{"compound": "BaSr2MnO5", "space_group": "I4/mcm, tetragonal", "method": "r2SCAN+U", "total magnetic moment per formula unit [μB]": 0.00}
{"compound": "Ti5NbAl6", "space_group": "Immm, orthorhombic", "method": "r²SCAN", "total spin moment [μB per formula unit]": 0.09}
{"compound": "Ag2CuAsO4", "space_group": "P1, triclinic", "method": "r²SCAN", "M_tot [μB per formula unit]": 0.00}
{"compound": "Rb4Ta5W10N20", "space_group": "Amm2, orthorhombic", "method": "r²SCAN", "total spin moment [μB/formula unit]": 0.00}
{"compound": "Ba2GdCu3O6", "space_group": "P4/mmm, tetragonal", "method": "r2SCAN+U", "total spin moment per formula unit [μB]": 0.00}
{"compound": "KC2N3", "space_group": "R3, rhombohedral", "method": "r²SCAN", "total magnetic moment per formula unit [μB]": 0.00}
{"compound": "Ba2Cr2Se3S", "space_group": "Pm, monoclinic", "method": "GGA-PBE", "net moment [μB/formula unit]": 0.00}
{"compound": "MgBe2N2", "space_group": "P-3m1", "method": "r2SCAN+rVV10", "net magnetic moment [μB/formula unit]": 0.00}
{"compound": "CuRu3", "space_group": "Pm-3m, cubic", "method": "GGA-PBE", "remark": "another spin order may be lower", "net magnetic moment [μB/formula unit]": 1.58}
{"compound": "UNiBeTe", "space_group": "P21/m, monoclinic", "method": "r2SCAN+rVV10", "total magnetic moment [μB/formula unit]": 0.00}
{"compound": "CuBe5", "space_group": "F-43m, cubic", "method": "MS2", "total magnetic moment per formula unit [μB]": 0.00}
{"compound": "Fe2AsI", "space_group": "P4mm, tetragonal", "method": "DFT-LDA", "remark": "another spin order may be lower", "total spin moment [μB/formula unit]": 4.89}
{"compound": "LuCuZnAs2", "space_group": "P3m1", "method": "r²SCAN", "M_tot [μB per formula unit]": 0.00}
{"compound": "FeGeF6", "space_group": "R-3", "method": "r²SCAN", "remark": "another spin order may be lower", "total magnetic moment per formula unit [μB]": 4.0}
{"compound": "LiCuFe2TeS3", "space_group": "P2221, orthorhombic", "method": "r²SCAN", "magnetic moment [μB per formula unit]": 0.00}
{"compound": "NaCrO2", "space_group": "R-3m, rhombohedral", "method": "GGA-PBE", "remark": "other calculations of this phase find no net moment", "net moment per formula unit [μB]": 2.98}
{"compound": "SnNb2SeS4", "space_group": "P-1, triclinic", "method": "r2SCAN+rVV10", "net magnetic moment [μB/formula unit]": 0.00}
{"compound": "Sc5Zr2TiN8", "space_group": "I4/mmm", "method": "r²SCAN", "magnetic moment per formula unit [μB]": 0.00}
{"compound": "Mg6TiO8", "space_group": "C2/m, monoclinic", "method": "HSE", "total magnetic moment [μB/formula unit]": 0.00}
{"compound": "Eu2(BO3)Br", "space_group": "P-3m1, trigonal", "method": "GGA-PBE", "total magnetic moment [μB per formula unit]": 14.0}
{"compound": "Mg2ZnP2", "space_group": "P-3m1, trigonal", "method": "r2SCAN+rVV10", "magnetic moment [μB/formula unit]": 0.00}
{"compound": "CsPdF4", "space_group": "C2/c", "method": "r²SCAN", "net magnetic moment [μB per formula unit]": 0.00}
{"compound": "NaMgBO3", "space_group": "C2/m", "method": "r²SCAN", "net moment per formula unit [μB]": 0.00}
{"compound": "Mn2AgZn", "space_group": "P4/mmm, tetragonal", "method": "RPBE", "remark": "not the ground state", "total spin moment [μB per formula unit]": 7.09}
{"compound": "CaIr2Al2", "space_group": "P4/nmm, tetragonal", "method": "GGA-PBE", "total magnetic moment [μB per formula unit]": 0.00}
{"compound": "Cs4Pb2Sn7", "space_group": "Imm2, orthorhombic", "method": "r²SCAN", "net magnetic moment [μB per formula unit]": 0.00}
{"compound": "Tl3La3NpS8", "space_group": "R-3m, rhombohedral", "method": "r2SCAN+rVV10", "total magnetic moment [μB per formula unit]": 0.00}
{"compound": "Fe2Si2O7", "space_group": "C2/m", "method": "r2SCAN+U", "net moment [μB/formula unit]": 0.00}
{"compound": "BaHgO2", "space_group": "R-3m, rhombohedral", "method": "r2SCAN+rVV10", "M_tot [μB per formula unit]": 0.00}
{"compound": "PbAu2S2", "space_group": "P41212", "method": "r²SCAN", "total magnetic moment [μB/formula unit]": 0.00}
{"compound": "Cr3Ti2O12", "space_group": "Pbcn, orthorhombic", "method": "r2SCAN+U", "net magnetic moment [μB per formula unit]": 0.00}
{"compound": "Cs2TlBi", "space_group": "C2/c", "method": "GGA-PBE", "net magnetisation per formula unit [Bohr magnetons]": 0.00}